| Formula | Symmetry | Method | Result |
|---|---|---|---|
| monoclinic RbZrS₂F | #11 | r2SCAN+rVV10 shifted to the HSE06 gap | refractive index at 589 nm (nearly perpendicular to the bc plane) 2.03; refractive index at 589 nm (at 8° from c) 2.29; refractive index at 589 nm (along b) 2.64 |
| tetragonal Ni₁₂ZnGe₃ | #123 | r²SCAN | states at the Fermi level per eV per atom of its element (Ni 3d) 0.69; states at the Fermi level per eV per atom of its element (Zn 3d) 0.011; states at the Fermi level per eV per atom of its element (Ge 4s) 0.024; states at the Fermi level per eV per atom of its element (Ge 4p) 0.10 |